We ran SevenNet-0+D3(BJ) (machine-learned potential) on Al₂AsPO₈ (P222) and found that its unit-cell volume (Z = 1) is 172.6 Å³.
When Mo₂WN₃ (P6̄m2) is calculated with PBEsol, the unit-cell volume (Z = 2) is 118.3 Å³.
When InMgSiN3 (Cc) is calculated with PBEsol, the unit-cell volume (Z = 4) is 289.7 Å³.
We ran PBEsol on manganese diboride (P6/mmm) and found that its unit-cell volume is 22.26 Å³ and its number of formula units Z is 1.
We ran r2SCAN on Al₂GaV (P4₂/mmc) and found that its unit-cell volume is 114.2 Å³, its number of atoms in the cell is 8 and its volume per atom is 14.27 Å³.
When GaMnHf₂ (P4/mmm) is calculated with r2SCAN, the unit-cell volume is 67.20 Å³, the number of atoms in the cell is 4 and the volume per atom is 16.80 Å³.
We ran PBE on Bi₂SnTl₃Cs₃ (Pmn2₁) and found that its unit-cell volume is 918.4 Å³ and its number of formula units Z is 2.
When lanthanum orthotantalate (Cmc2₁) is calculated with MACE-MPA-0 (machine-learned potential), the unit-cell volume (Z = 4) is 337.6 Å³ and the volume per atom is 14.07 Å³.
We ran r2SCAN+rVV10 on BiLuSe₂ (R3̄m) and found that its unit-cell volume (hexagonal axes, Z = 3) is 351.1 Å³.
When NaLiBi2O6 (R3) is calculated with MACE-MPA-0 (machine-learned potential), the unit-cell volume (hexagonal axes) is 427.0 Å³ and the number of formula units Z is 3.
We ran PBEsol on SrLaF5 (C2/c) and found that its unit-cell volume (Z = 4) is 415.5 Å³.
We ran r2SCAN on Sn₃AgAu (C2) and found that its unit-cell volume (Z = 4) is 476.1 Å³ and its volume per atom is 23.80 Å³.